Calculated properties

compound & space group & theory & result \\
\hline
Mg3SeTe2 & P-6m2 & PBE & cell volume (Z = 1) 150.5 Å³ \\
RbKTe$_{5}$ & Cm, no. 8 & N12 & cell volume 541.4 Å³; number of atoms in the cell 14; volume per atom 38.67 Å³ \\